First-principles data

| compound | space group | method | result |
|---|---|---|---|
| ScS (100)/SiC (110) [F-43m] interface | - | r2SCAN+rVV10 | shortest distance across 2.17 Å; interface dipole -2.79 eV |
| Ag2MgTe2 | P-3m1 | r2SCAN+rVV10 | magnetic moment 0.00 μB per atom |
| Ti2VNi | P4/mmm | r²SCAN | states at the Fermi level per eV per atom of its element (Ti 3d) 1.05; states at the Fermi level per eV per atom of its element (V 3d) 0.90; states at the Fermi level per eV per atom of its element (Ni 3d) 0.53 |
| LuCmSe3 | Cmcm | r2SCAN+rVV10 | distance to the next valence band of its spin 0.24 eV |